formula	space group	case	theory	remark	result
SrAg2GeSe2S2	C2	-	r2SCAN	-	largest longitudinal e 0.56 C/m²; largest longitudinal d 17.9 pC/N; largest shear d 37.0 pC/N; size of hydrostatic d 6.8 pC/N; largest longitudinal g 112 mV m/N; largest thickness coupling k2 3.0 %
WGe5C6	C222	-	HSE06	-	density of states within about 0.4 eV of the Fermi level 0.258 states/eV per atom
Bi8Zr3Ti5O28	P1	-	r2SCANh	-	formation energy -2.5 eV per atom
Ba4Ge5Si2	P2/m	-	r2SCAN	-	colour CIELAB (L*) 72; colour CIELAB (a*) -1; colour CIELAB (b*) 1; colour CIELAB (C*) 2
Ir2PdZn4	I4/mmm	copper-for-palladium substitution, sublattice concentration 1/4	r2SCAN	-	lattice constant a 5.951 Å; lattice constant c 5.894 Å; mean distance from the doped site to its 8 nearest neighbours 2.551 Å; change in volume per atom -0.625 %
SrCaCdAsSb	Cmc21	-	PBEsol	-	volume 28 Å³ per atom
SrScRhS4	P-1	-	r2SCAN	-	net magnetic moment 0.0 μB per atom
NpO3	I4/mcm	-	HSE06	-	calculated band gap 3.4 eV
SrAu2O4	I41/a	-	r2SCAN	-	elastic constant (C11) 147 GPa; elastic constant (C12) 69.7 GPa; elastic constant (C13) 82.3 GPa; elastic constant (C33) 258 GPa; elastic constant (C44) 48.6 GPa; elastic constant (C66) 41.4 GPa
Sc6CBi2	Fm-3m	-	r2SCAN	-	electrons per atom (filled shells, Bi 6p) 3.9; band centre from the Fermi level (filled shells, Bi 6p) -3.79 eV
Cs2SnGe3O9	P63/m	for T = 600 K	r2SCAN	-	lattice thermal conductivity within one 100 nm grain (a) 0.93 W/(m K); lattice thermal conductivity within one 100 nm grain (b) 0.93 W/(m K); lattice thermal conductivity within one 100 nm grain (c) 1.3 W/(m K)
LaIrGe2	Cmcm	(010) surface, ending in Ge over La	r2SCAN	-	tensile surface stress averaged over directions 0.1 N/m
cubic Sc2O3	-	oxygen vacancy adjacent to hydrogen in an interstitial position	r2SCAN	the atom fills the vacancy	binding energy (positive if they attract) (v_O(+2) + H_i(-1) → v_O–H_i(+1)) 2.83 eV; binding energy (positive if they attract) (v_O(+1) + H_i(-1) → v_O–H_i(0)) 1.25 eV
FeAu4	I4/mmm	-	r2SCAN	-	unscreened plasma energy of free electrons 7.19 eV; least unscreened plasma energy over polarisations 6.47 eV; plasmonic quality −ε1/ε2 at 633 nm 0.95; sunlight absorbed by an opaque piece 29 %; daylight through a 10 nm film 36 %; width of hyperbolic range 0.00 eV
Se	C2/m	under an applied pressure of 4 GPa	rVV10	-	lowest optical phonon at the zone centre (negative if imaginary) -106.9 cm⁻¹
Ba3Sc2O6(101) slab	I4/mmm	ScO-terminated, with O beneath, from the bulk band edges	HSE06	-	surface ionization energy 4.9 eV
TiPd6Al	P4/mmm	-	r2SCAN	-	volume 15 Å³ per atom
Sc6TeO12	R-3	-	r2SCAN	-	distance to the next valence band 0.03 eV
Hf5Ti2B2	Cmmm	-	r2SCAN	-	calculated band gap 0.0 eV
FeMo3S4	P-1	for T = 600 K	r2SCAN	-	lattice thermal conductivity 0.87 W/(m K); isotopically pure lattice thermal conductivity 0.88 W/(m K); lattice thermal conductivity in 100 nm grains 0.80 W/(m K); lattice thermal diffusivity 0.37 mm²/s; isochoric heat capacity 2.36 MJ/(m³ K); heat capacity weighted anharmonic linewidth percent of frequency 7.4
Ag2Sc2Te3Se	Pc	-	PBEsol	-	volume 31 Å³ per atom
Cd4ZnS4Te	Imm2	-	r2SCAN+rVV10	-	calculated smallest direct gap 0.952 eV
Hf2WAl3	R-3m	-	HISS	-	lowest optical phonon at the zone centre (negative if imaginary) 113.8 cm⁻¹
CsScGeCl6	P312	-	r2SCAN+rVV10	-	quadrupole coupling size (Sc) 0.842 MHz; highest NQR line (Sc) 0.180 MHz; field gradient Vzz (Ge) 0.22 ×10²¹ V/m²; field gradient's asymmetry (Ge) 0.00; quadrupole coupling size (Ge) 1.02 MHz; highest NQR line (Ge) 0.170 MHz